First-principles data

Task: estimate the DFT-r2SCAN result for Au3Zn with Al on 3 of 8 Zn sites.
Answer: volume change relative to the constituent elements -1.27 %, enthalpy of formation from the elements -0.1796 eV/atom and energy relative to competing phases 0.0095 eV/atom

Q: What does DFT-r2SCAN give for Sn-doped AuAl (Sn on 4/12 Al sites)?
A: The volume change relative to the constituent elements is 1.75 %, the enthalpy of formation from the elements is -0.284 eV/atom and the energy relative to competing phases is 0.050 eV/atom.

Q: What does PBEsol+DMFT give for Rh₂SmGe₂ (100) (I4/mmm, tetragonal) (4.1 Å thick)?
A: The electronic specific-heat coefficient γ is 9.490 mJ/(mol K²).

Task: estimate the DFT-r2SCAN result for Co₆Fe (R3̄, rhombohedral).
Answer: energy above the convex hull 17 meV atom⁻¹, cohesive energy per atom 4.76 eV/atom, DOS at the Fermi level 0.86 per eV per atom, unrenormalized Sommerfeld coefficient γ0 14.21 mJ/(mol K²) and theoretical density 8.75 g cm⁻³

Task: estimate the DFT-r2SCAN result for Al₁₂Co (Im3̄, cubic).
Answer: energy above the convex hull 67 meV atom⁻¹, cohesive energy per atom 3.73 eV/atom, DOS at the Fermi level 0.40 per eV per atom, unrenormalized Sommerfeld coefficient γ0 12.2 mJ/(mol K²) and theoretical density 3.12 g cm⁻³

Q: What does DFT-r2SCAN give for RhNiScGe₃ (I4/mmm, tetragonal)?
A: The energy above the convex hull is 33 meV atom⁻¹, the cohesive energy per atom is 4.90 eV/atom, the DOS at the Fermi level is 0.37 per eV per atom, the unrenormalized Sommerfeld coefficient γ0 is 5.28 mJ/(mol K²) and the theoretical density is 7.26 g cm⁻³.

Q: What does PBEsol+DMFT give for the (100) surface of LaNi2BiSb (P4/nmm) (9.1 Å film)?
A: The electronic specific-heat coefficient γ is 9.535 mJ/(mol K²).

Task: estimate the DFT-r2SCAN result for Zr4Ti3Co2 (C2/m).
Answer: energy above the convex hull 101 meV atom⁻¹, cohesive energy per atom 5.22 eV/atom, DOS at the Fermi level 0.92 per eV per atom, unrenormalized Sommerfeld coefficient γ0 19.53 mJ/(mol K²) and theoretical density 6.21 g cm⁻³

Task: estimate the DFT-r2SCAN result for RuAgSr₂O₆ (R3, rhombohedral).
Answer: S_vib at 50 K 29 J/(mol K), S_vib at 100 K 84 J/(mol K), S_vib at 200 K 185 J/(mol K), S_vib at 298 K 263 J/(mol K), S_vib at 600 K 421 J/(mol K) and S_vib at 1000 K 545 J/(mol K)

Q: What does DFT-r2SCAN give for Au-doped Pd₂In (Au on 6/16 Pd sites)?
A: The volume change relative to the constituent elements is -10.7 %, the enthalpy of formation from the elements is -0.455 eV/atom and the energy relative to competing phases is -0.016 eV/atom.

Task: estimate the DFT-r2SCAN result for Au₂Ag₂Ca (I4/mmm, tetragonal).
Answer: energy above the convex hull 56 meV atom⁻¹, cohesive energy per atom 3.34 eV/atom, DOS at the Fermi level 0.35 per eV per atom, unrenormalized Sommerfeld coefficient γ0 4.10 mJ/(mol K²), theoretical density 10.14 g cm⁻³ and formation energy per atom including spin-orbit coupling -0.402 eV/atom

Task: estimate the r2SCAN, harmonic, at constant volume result for BiGa26N27 (Fm-3m).
Answer: constant-volume heat capacity at 298 K (r2SCAN, harmonic approximation) 1080 J/(mol K)

Q: What does DFT-r2SCAN give for lithium hexafluoroantimonate (LiSbF6) (R3̄, rhombohedral)?
A: The Cv (T = 50 K) is 33.6 J/(mol K), the Cv (T = 100 K) is 77.6 J/(mol K), the Cv (T = 200 K) is 132.8 J/(mol K), the Cv (T = 298 K) is 160.0 J/(mol K), the Cv (T = 600 K) is 187.2 J/(mol K) and the Cv (T = 1000 K) is 195.2 J/(mol K).

Task: estimate the PET-MAD, harmonic, at constant volume, on a structure that the potential relaxed and DFT didn't result for ZrRhSbSe₅ (C2/m, monoclinic).
Answer: harmonic heat capacity at 298 K by a learned potential 190.4 J/(mol K)

Q: What does r2SCAN, harmonic give for Rb₂SiS₃ (C2/m, monoclinic) (element: Si)?
A: The ratio of the frequencies just above and just below the lowest phonon gap in r2SCAN (1 for a gapless spectrum) is 1.15, the r2SCAN-calculated energy of zero-point motion is 36.6 meV atom⁻¹, the entropy of lattice vibrations at 298 K at the r2SCAN level is 220.8 J/(mol K), the centroid of the Si-projected phonon DOS calculated with r2SCAN is 387 cm^-1, the mean force constant of Si (r2SCAN) is 307 N/m and the one-dimensional root-mean-square displacement of silicon at 0 K from r2SCAN is 0.0532 angstrom.

Task: estimate the PBEsol+DMFT result for RuSrO₄F (C2/m, monoclinic).
Answer: electronic specific-heat coefficient γ 30.765 mJ/(mol K²)